{"compound": "Hg1 K4 P2", "space_group": "R-3m", "method": "r2SCAN+rVV10", "average self-force constant of K [N/m]": 27, "average self-force constant of Hg [N/m]": 119, "average self-force constant of P [N/m]": 88}
{"compound": "S3 Sc8 Se4 Si1", "space_group": "R-3m", "method": "r2SCAN meta-GGA", "L* (CIELAB colour)": 62, "CIELAB a* (+ red, − green)": -4, "color parameter b*": 6, "CIELAB chroma C*": 7}